Simulation summary

Formula; Symmetry; System; Method; Remark; Result
Fm-3m TiN(100) on Fm-3m Cs2GeF6(110); -; -; r²SCAN+rVV10; -; "minimum distance across the interface d_min 2.24 Å; dipole-induced potential shift at the interface 0.677 eV"
NiGaO3; -; slab model of the (001) surface, about 9 Å thick ({0001} on the underlying hexagonal axes); SCAN+rVV10; -; ionization potential 5.85 eV
orthorhombic CaRuCu; Imma, orthorhombic; -; DFT-r2SCAN; -; "perceptual lightness L* 82; a* 0.00; CIELAB b* 1; chroma (C*_ab) 1"
hexagonal ZrPdGa; P-6m2, hexagonal; -; DFT-r2SCAN; -; "bare conduction-electron plasma energy E_p 4.54 eV; minimum unscreened plasma energy over polarizations 3.17 eV; lowest-energy plasmon 12.99 eV; solar absorptance of an opaque sample 43 %; daylight transmittance of a 10 nm film 27 %; hyperbolic window width 0.00 eV"
tetragonal CaCuZnSi2; I-4m2, tetragonal; -; DFT-r2SCAN; -; "dip position in the reflection spectrum 610 nm; reflectivity at the dip 41 %"
orthorhombic InSbS3; Cmc21, orthorhombic; -2.4% uniaxial strain along [010]; PET-OMat-S+D3(BJ) (machine-learned potential); -; lowest zone-centre optic mode frequency (negative when imaginary) 36.69 cm^-1
monoclinic C14H8I2; C2/c, monoclinic; -; r²SCAN+rVV10; -; "Bader volume averaged over C sites 10.4 Å^3; Bader volume averaged over H sites 6.7 Å^3; Bader volume averaged over I sites 43.0 Å^3"
YInSn2; P4/mmm; -; DFT-r2SCAN; -; "elastic constant C11 85.6 GPa; elastic constant C12 48.2 GPa; elastic constant C13 54.4 GPa; elastic constant C33 79.4 GPa; elastic constant C44 28.9 GPa; elastic constant C66 28.6 GPa"
TlNbOF4; C2; (100) surface, 4.6 Å film; DFT-HSE06; -; surface ionization potential 9.25 eV
SrAs2O6; P-31m; -; ensemble Monte Carlo (on r²SCAN's valleys corrected by HSE06); -; "peak electron drift velocity 1.83 10⁷ cm/s; field strength at which the electron drift velocity rises to 90% of its maximum 540 kV/cm; μ_e along the field (Monte Carlo) 100 cm² V⁻¹ s⁻¹; average electron energy at 20 kV/cm 0.042 eV; electron ⟨v⟩ over the first 50 nm travelled at F = 20 kV/cm 0.18 10⁷ cm/s; electron drift velocity v_d at E = 20 kV/cm 0.191 10⁷ cm/s"
MgAuCl3; R-3; -; B3LYP; -; calculated energy band gap 4.02 eV
tetragonal Sc2NiIr5B2; P4/mbm, tetragonal; -; DFT-r2SCAN; -; net magnetic moment μ 0.00 Bohr magnetons per atom
tetragonal Sr2GaTaO6; I4/m, tetragonal; Si(Ga) center; DD-RSH-CAM; further charges may be stable; "ε(0/+) − E_v 5.88 eV; E_c − ε(0/+) 1.10 eV"
trigonal CeCr(PO4)2; P-3, trigonal; -; r²SCAN+U; -; net magnetic moment μ 0.17 Bohr magnetons per atom
orthorhombic Ca2CoPdO5; Cmc21, orthorhombic; -; r²SCAN+U; -; "highest spin moment in any atom-centred sphere 2.40 μ_B; E(best non-AM order) − E(best AM order) -31 meV per magnetic atom"
Lu3RuO7; Amm2; -; DFT-HSE06; -; calculated E_g (direct) 2.44 eV
monoclinic Cs4CdZnPb2; C2/m, monoclinic; -; DFT-r2SCAN; -; formation energy per atom -0.26 eV per atom
Sr4SnS5; I4; -; DFT-r2SCAN; signs depend on the cell's orientation; "nonlinear optical coefficient d33 11.7 pm/V; nonlinear optical coefficient d31 3.80 pm/V"
VRh6Ga5; Cmmm; -; DFT-r2SCAN; -; "mean atoms-in-molecules (AIM) charge on V 1.16 e; mean atoms-in-molecules (AIM) charge on Rh -0.72 e; mean atoms-in-molecules (AIM) charge on Ga 0.63 e"
monoclinic Cs2La2CeO6; C2/m, monoclinic; -; DFT-r2SCAN; -; "n-type DOS effective mass 41 m_e; effective conduction band density of states (300 K) 6.6e+21 cm⁻³; ΔE to next CB 0.20 eV; m_h* 3.6 m_e; effective hole mass for density of states calculations 7.8 m_e; effective density of states in the valence band at 300 K 5.4e+20 cm⁻³"
monoclinic C16H13Br2NO; P21/m, monoclinic; -; r²SCAN+rVV10; -; "distance to the convex hull 232 meV/atom; cohesive energy (E_coh) 5.04 eV per atom; density ρ 1.94 g/cm3"
rhombohedral NaInO2; R-3m, rhombohedral; -; DFT-r2SCAN; -; volume 12.4 Å³ per atom
t-HfO2 (001)/rhombohedral InBO3 (10-14) junction; -; -; r²SCAN+rVV10; -; "ideal work of separation 1.24 J m-2; minimum distance across the interface d_min 2.07 Å; dipole-induced potential shift at the interface -0.0322 eV"
monoclinic Ba2CaSnSe4; P2/m, monoclinic; -; r²SCAN + spin-orbit coupling; -; undoped electrical conductivity over relaxation time at 900 K 0.00023 ×10¹⁸ per Ω m s